HSE run on InGaZnO4 (R3m), Re substituting for Ga, 1 in 4 (remark: doubtful: differences from other cells or methods may come from unequal k-meshes, smearings or other settings) finished: largest spin moment on one atom = 2.079 μB
r²SCAN+rVV10 run on In2Se3-tet/GeS heterobilayer finished: binding energy = 14.90 meV/Å², spacing = 3.357 Å, interface dipole = -0.061 eV
r²SCAN+U run on CoMg₆MnO₈ (P4/mmm) finished: hole mass (in the ab plane) = 1.5 m_e
rMS-RPBEl run on NiSbV (P6₃/mmc) finished: magnetic moment = 0.53 μB per atom
r²SCAN+U run on CoNbO₆Ti (P4₂nm) finished: quadrupole coupling size (Ti) = 11.3 MHz, highest NQR line (Ti) = 2.19 MHz, field gradient Vzz (Nb) = -5.54 ×10²¹ V/m², field gradient's asymmetry (Nb) = 0.42, quadrupole coupling size (Nb) = 42.8 MHz, highest NQR line (Nb) = 7.04 MHz
r²SCAN+U run on BNa₂O₅U (Cmcm) finished: sizes of spin moments (with spin-orbit coupling, U) = 0.72 μB
r²SCAN run on L21 Fe₂SiV finished: nearest neighbours (Fe–Si) = 2.44 Å, nearest neighbours (Fe–V) = 2.44 Å
r²SCAN run on InGa3O6 (P-1) finished: mean linear thermal expansion at 300 K = 5.0 ppm/K, mean linear thermal expansion from 300 to 1000 K = 6.5 ppm/K, fully quasi harmonic thermal expansion at 300 K = 5.1 ppm/K, mean Gruneisen parameter at 300 K = 0.88, thermal pressure at 300 K = 2.4 MPa/K, zero point swelling = 0.68 % of volume